rhombohedral CaPuO4 (calcium plutonium oxide) (R-3m, no. 166)
functional: r²SCAN+U
magnitude of ms(Pu) with SOC: 1.87 μ_B

monoclinic Sr-Al-Sn compound Sr3Al2Sn4 (C2/m, no. 12)
functional: DFT (PBEsol)
lowest q = 0 optical phonon frequency ν_opt (minus sign if imaginary): 39.22 cm-1

tetragonal Y2Pd2Pt4Si (yttrium palladium platinum silicide) (I4/mmm, no. 139)
functional: DFT (r2SCAN)
volume: 17.7 Å³/atom

triclinic F5 Ge1 Sb1 (P1, no. 1)
functional: r²SCAN+rVV10 and r²SCAN
hole–LO-phonon Fröhlich coupling αh: 10.3
mean energy of the longitudinal polar phonons: 46 meV

rhombohedral ZnHfF6 (zinc hafnium fluoride) (R-3, no. 148)
functional: DFT (PBEsol)
remark: doubtful: two programs disagree under PBEsol
lowest q = 0 optical phonon frequency ν_opt (minus sign if imaginary): 27.35 cm-1

Ga2V2O7 (C2/m), (110) surface, 14.6 Å film
functional: r²SCAN+rVV10
net magnetization: 0.18 μB/atom

rhombohedral S6 Se2 Sn3 Ti1 (R-3m, no. 166)
functional: HLE17
optical absorption threshold at 10 per micron: 1.307 eV
R at 589 nm: 29.78 %
589 nm refractive index: 3.050
extinction coefficient k at 589 nm: 0.986
193 nm refractive index: 1.931
extinction coefficient k at 193 nm: 2.209

monoclinic As1 Au1 Te4 (C2/m, no. 12), at 6 gigapascals
functional: DFT (r2SCAN)
largest Te–ligand distance in the first coordination shell: 3.178 Å
ΔV/V: -7.389 %

monoclinic K3GaO3 (potassium gallium oxide) (C2/m, no. 12)
functional: DFT (r2SCAN)
electron Fröhlich coupling constant: 3.00
binding energy of the electron polaron: 129 meV
electron polaron effective mass: 0.82 m0
mean energy of the longitudinal polar phonons: 41 meV

TlSmS2 (R-3m), at 300 K
functional: r²SCAN+rVV10
median mean free path Λ of thermal energy carriers: 11 nm
κ-weighted median phonon speed: 1.9 km s⁻¹
κ-weighted median phonon relaxation time: 5.7 ps

H3CdSI3 (P1), sheet, 1 layer
functional: DFT (LDA)
remark: doubtful
surface IP: 5.92 eV

NiAs-type MgTe (P63/mmc), (10-12) surface
functional: r²SCAN+rVV10
surface formation energy: 0.55 J/m2

monoclinic Br4 F2 In2 Np1 (C2/m, no. 12)
functional: r²SCAN+rVV10
hole effective mass at 24° from the c axis: 0.99 m0
mh* along b: 1.3 m0
hole eff. mass (6° from [101]): 2.5 m0

Ti6RhPd (Pm-3)
functional: MS-PBEl
volume: 15.9 Å³/atom

cubic Nb-Ta compound NbTa2 (Fd-3m, no. 227)
functional: rMS-RPBEl
density of states within about 0.2 eV of the Fermi energy: 1.220 states/eV per atom

tetragonal Y-Ru-Au compound Y5Ru2Au (I4/mcm, no. 140)
functional: DFT (r2SCAN)
volume: 24.2 Å³/atom